DFT results

r2SCAN gives Y$_{4}$AgInO [Cmcm, #63] a formation enthalpy of -1.14 eV atom⁻¹. r2SCAN + spin-orbit coupling predicts that holes in In2O(AsO4) [P-1] has a Seebeck coefficient (1e+18 cm⁻³ doping, 600 K) of 772 μV K⁻¹, a Seebeck coefficient (1e+19 cm⁻³ doping, 600 K) of 574 μV K⁻¹, a Seebeck coefficient (1e+20 cm⁻³ doping, 600 K) of 376 μV K⁻¹ and a Seebeck coefficient (1e+21 cm⁻³ doping, 600 K) of 181 μV K⁻¹. r2SCAN+D4 predicts that Zn$_{2}$TeI$_{3}$ [P2$_{1}$/c, #14] has a calculated band gap of 2.24 eV. r2SCAN gives RbCu(BF$_{4}$)$_{2}$ [R-3, #148] a calculated E$_{g}$^dir of 2.17 eV.